* rhodium palladium germanide RhPdGe₂ [Pmc2₁]: r²SCAN unscreened plasma frequency 3.63 eV, Fermi-surface rms average of vF 4.97 ×10⁵ m/s, ρλ 21.8 ×10⁻¹⁶ Ω m², plasma frequency along the direction where it is lowest 2.43 eV, largest principal plasma frequency 4.87 eV, best-axis ρλ 14.0 ×10⁻¹⁶ Ω m²
* Ba-Mg-In compound Ba₃Mg₂In₉ [Immm]: r²SCAN unscreened plasma frequency 3.36 eV, Fermi-surface rms average of vF 5.63 ×10⁵ m/s, ρλ 26.9 ×10⁻¹⁶ Ω m², plasma frequency along the direction where it is lowest 2.81 eV, largest principal plasma frequency 4.02 eV, best-axis ρλ 21.0 ×10⁻¹⁶ Ω m²
* YSc2 [R-3m]: r²SCAN unscreened plasma frequency 2.45 eV, Fermi-surface rms average of vF 2.80 ×10⁵ m/s, ρλ 23.3 ×10⁻¹⁶ Ω m², plasma frequency along the direction where it is lowest 1.37 eV, largest principal plasma frequency 2.84 eV, best-axis ρλ 17.4 ×10⁻¹⁶ Ω m²
* Ti-W compound TiW [Fd3̄m]: r²SCAN unscreened plasma frequency 6.43 eV, Fermi-surface rms average of vF 4.25 ×10⁵ m/s, ρλ 5.68 ×10⁻¹⁶ Ω m², current spin polarization 19 %
* zirconium platinum silicide Zr₂PtSi [Amm2]: r²SCAN unscreened plasma frequency 3.93 eV, Fermi-surface rms average of vF 3.53 ×10⁵ m/s, ρλ 11.7 ×10⁻¹⁶ Ω m², plasma frequency along the direction where it is lowest 2.85 eV, largest principal plasma frequency 4.69 eV, best-axis ρλ 8.13 ×10⁻¹⁶ Ω m²
* Fe₂Hf₂Ge₂C [C2/m]: r²SCAN unscreened plasma frequency 2.37 eV, Fermi-surface rms average of vF 3.34 ×10⁵ m/s, ρλ 31.6 ×10⁻¹⁶ Ω m², plasma frequency along the direction where it is lowest 2.16 eV, largest principal plasma frequency 2.74 eV, best-axis ρλ 25.0 ×10⁻¹⁶ Ω m²
* Sc8Fe2Rh [C2/m]: r²SCAN unscreened plasma frequency 1.71 eV, Fermi-surface rms average of vF 1.75 ×10⁵ m/s, ρλ 31.8 ×10⁻¹⁶ Ω m², plasma frequency along the direction where it is lowest 1.42 eV, largest principal plasma frequency 1.86 eV, best-axis ρλ 26.2 ×10⁻¹⁶ Ω m²
* La-Au-Zn compound LaAu₄Zn₂ [I4/mmm]: r²SCAN unscreened plasma frequency 5.24 eV, Fermi-surface rms average of vF 7.00 ×10⁵ m/s, ρλ 13.6 ×10⁻¹⁶ Ω m², plasma frequency along the direction where it is lowest 5.08 eV, largest principal plasma frequency 5.55 eV, best-axis ρλ 12.4 ×10⁻¹⁶ Ω m²
* Sc-Ru-Ag compound Sc₄Ru₃Ag [P4/mmm]: r²SCAN unscreened plasma frequency 4.51 eV, Fermi-surface rms average of vF 5.57 ×10⁵ m/s, ρλ 14.6 ×10⁻¹⁶ Ω m², plasma frequency along the direction where it is lowest 4.35 eV, largest principal plasma frequency 4.81 eV, best-axis ρλ 14.3 ×10⁻¹⁶ Ω m²
* niobium copper nitride Nb₃Cu₂N [P4₁32]: r²SCAN unscreened plasma frequency 2.05 eV, Fermi-surface rms average of vF 1.78 ×10⁵ m/s, ρλ 22.7 ×10⁻¹⁶ Ω m²
* Sc6Pd7Al16 [Fm-3m]: r²SCAN unscreened plasma frequency 2.43 eV, Fermi-surface rms average of vF 2.76 ×10⁵ m/s, ρλ 27.4 ×10⁻¹⁶ Ω m², current spin polarization -11 %
* Sc2Hf4Sn3N3 [C2/c]: r²SCAN unscreened plasma frequency 4.31 eV, Fermi-surface rms average of vF 5.67 ×10⁵ m/s, ρλ 16.6 ×10⁻¹⁶ Ω m², plasma frequency along the direction where it is lowest 2.98 eV, largest principal plasma frequency 4.86 eV, best-axis ρλ 13.9 ×10⁻¹⁶ Ω m²